r2SCAN predicts that amorphous La66Hf22Ba12 oxide (remark: a learned potential made the glass) has a static dielectric constant ε_0 of 22.804.